Simulation summary

According to rigid-ion Morse (force field), Rh2O3(II)-type Al<sub>2</sub>O<sub>3</sub> has a conventional cell volume of 163.7 Å³, a number of atoms in the cell of 20 and a volume per atom of 8.186 Å³.

At the r2SCAN meta-GGA level, NH4Li2Be2F7 [Pnma] shows a unit cell volume of 583.7 Å³, a number of atoms in the cell of 64 and a volume per atom of 9.120 Å³.

At the r2SCAN meta-GGA level, Na2Ag3Br5 [C2/m] shows a volume of the conventional unit cell (Z = 2) of 499.4 Å³.

At the DFT-LDA level, LaB<sub>2</sub>C [#166] shows a cell volume (hexagonal axes) of 443.6 Å³ and a number of formula units Z of 9.

At the r2SCAN meta-GGA level, Ni<sub>2</sub>YbSi<sub>2</sub> [#69] shows a conventional cell volume of 296.5 Å³, a number of atoms in the cell of 20 and a volume per atom of 14.83 Å³.

According to DFT (PBE), AlN [#216] has a volume of the conventional unit cell (Z = 4) of 85.37 Å³ and a volume per atom of 10.67 Å³.

At the r2SCAN meta-GGA level, MgAlB [F-43m] shows a unit cell volume of 165.0 Å³, a number of atoms in the cell of 12 and a volume per atom of 13.75 Å³.

According to DFT (PBEsol), PtYCd<sub>2</sub> [#63] has a volume of the conventional unit cell of 337.6 Å³ and a number of formula units Z of 4.